crystal; symmetry; method; remark; result
CaGeBr4; C2/m; rVV10; -; unit cell volume (Z = 2) 372.3 Å³
NiRuMoW; Pmm2, No. 25; DFT-PBEsol; -; unit cell volume (Z = 1) 54.88 Å³
NbSrPO2; P4/mmm, No. 123; DFT-PBEsol; -; "unit-cell volume (Z = 1) 81.57 Å³; volume per atom 16.31 Å³"
ZnHg3SeSTe2; Amm2, No. 38; DFT-HSE06; -; "conventional cell volume 474.6 Å³; number of formula units Z 2; volume per atom 29.66 Å³"
chrysoberyl (Al2BeO4); -; DFT-HSE06; -; conventional cell volume (Z = 4) 226.8 Å³
Cu2FeO2(BO3); P21/c; r²SCAN+U; -; "unit cell volume 355.0 Å³; number of formula units Z 4"
Co3Ge; Pm-3m, No. 221; PET-OMat-S (machine-learned potential); -; unit cell volume (4 atoms) 45.42 Å³
In2Pd; I4/mcm, No. 140; r²SCAN+rVV10; -; cell volume V (Z = 4) 243.6 Å³
InNi3; P63/mmc, No. 194; AM05; -; "volume of the unit cell 99.76 Å³; number of atoms in the cell 8"
PbGaPt6; P4/mmm, No. 123; PET-OMat-S (machine-learned potential); -; "cell volume 131.8 Å³; number of formula units Z 1"
In3Tm; Pm-3m, No. 221; optB88-vdW; -; "cell volume V 97.96 Å³; number of atoms in the cell 4; volume per atom 24.49 Å³"
RbK2OBr; P4/mmm, No. 123; DFT-r2SCAN; -; unit cell volume (Z = 1) 149.0 Å³
Ga2AlInAs4; I-4, No. 82; DFT-HSE06; -; "volume of the unit cell 387.3 Å³; number of formula units Z 2"
Y6NiAl2; Fm-3m; DFT-r2SCAN; -; "unit cell volume 995.4 Å³; number of atoms in the cell 36"
HfTi2S2Se4; P3m1; r²SCAN+rVV10; -; conventional cell volume (Z = 1) 200.0 Å³
CoZrAs; P42/mmc, No. 131; DFT-r2SCAN; -; "cell volume V 102.6 Å³; number of formula units Z 2"
Na3Ag2AuF6; C2/m; rev-vdW-DF2; -; "cell volume V 374.3 Å³; number of formula units Z 2; volume per atom 15.60 Å³"
LuKO2; R-3m, No. 166; DFT-r2SCAN; -; "volume of the unit cell (hexagonal axes, 12 atoms) 182.5 Å³; volume per atom 15.21 Å³"
Pt3Co4Fe3; P3m1, No. 156; EAM (force field); -; "unit-cell volume (Z = 1) 122.5 Å³; volume per atom 12.25 Å³"
PbGa2ZnO6; P-6m2, No. 187; DFT-PBE; -; "volume of the conventional unit cell 125.0 Å³; number of atoms in the cell 10; volume per atom 12.50 Å³"
Mg4TeSe2S; P-4m2, No. 115; r²SCAN+rVV10; -; "cell volume 213.9 Å³; number of formula units Z 1"
Nb2O5; Cmmm, No. 65; DFT-PBE; -; "unit-cell volume 197.8 Å³; number of atoms in the cell 14"
Ga5ZnCo4; P4/mmm, No. 123; DFT-r2SCAN; -; unit-cell volume (Z = 1) 123.7 Å³
AlBF4; I-42m, No. 121; DFT-HSE06; doubtful: two programs disagree under PBEsol; "unit-cell volume (12 atoms) 197.3 Å³; volume per atom 16.44 Å³"